Calculated properties

## HfTaN2 (No. 187)
PBE results
cell volume V: 44.83 Å³
number of formula units Z: 1
volume per atom: 11.21 Å³

## Na2RuO3 (No. 15)
r2SCAN results
cell volume V (Z = 8): 533.3 Å³

## ordered TiGe0.5Si1.5 (No. 13)
PBEsol results
cell volume V (12 atoms): 171.0 Å³

## Li4GaBSb2 (R-3m)
PET-MAD-S 1.6 (machine-learned potential) results
cell volume V (hexagonal axes, 48 atoms): 825.3 Å³
volume per atom: 17.19 Å³

## Fe2Ni3 (No. 12)
r2SCAN results
cell volume V (10 atoms): 110.8 Å³

## KInBiSb2P (No. 62)
r2SCAN results
cell volume V: 790.3 Å³
number of atoms in the cell: 24

## AcN2 (No. 15)
r2SCAN results
cell volume V: 193.3 Å³
number of atoms in the cell: 12
volume per atom: 16.11 Å³

## ZrTiNbN3 (Imm2)
PBEsol results
cell volume V: 126.6 Å³
number of atoms in the cell: 12

## CuTe (No. 164)
r²SCAN+rVV10 results
cell volume V (Z = 2): 93.84 Å³

## BaBePH (P3m1)
PET-MAD-S 1.6 (machine-learned potential) results
cell volume V (4 atoms): 69.19 Å³
volume per atom: 17.30 Å³

## La3Ni4 (No. 148)
r2SCAN results
cell volume V (hexagonal axes): 856.0 Å³
number of atoms in the cell: 42

## Fe2CrCSn (No. 123)
rVV10 results
remark: doubtful
cell volume V (Z = 1): 60.45 Å³
volume per atom: 12.09 Å³

## NbZn2 (I4/mmm)
PET-OMat-S (machine-learned potential) results
cell volume V (Z = 2): 94.14 Å³

## CaPtBr6 (No. 148)
PET-OMat-S (machine-learned potential) results
cell volume V (hexagonal axes, 24 atoms): 727.5 Å³
volume per atom: 30.31 Å³

## LaNi3O4 (Pm-3n)
PBE results
cell volume V (Z = 2): 182.7 Å³

## CsNO2 (C2)
PBEsol results
cell volume V: 194.4 Å³
number of formula units Z: 2